Computed values

crystal & symmetry & theory & result \\
\hline
Hf-Zr-Au compound HfZr₃Au₈ & Immm, orthorhombic & PET-OMAD-S (machine-learned potential) & cell volume 435.3 Å³; number of formula units Z 2 \\
Ga₃NP₂ & Imm2, orthorhombic & MS-PBEl & cell volume (12 atoms) 205.8 Å³ \\
AgPO₃ & R3m, rhombohedral & DFT (r2SCAN) & cell volume (hexagonal axes) 205.9 Å³; number of atoms in the cell 15 \\
Mg2CdN2 & R-3m & r2SCAN+rVV10 & cell volume (hexagonal axes) 219.1 Å³; number of atoms in the cell 15 \\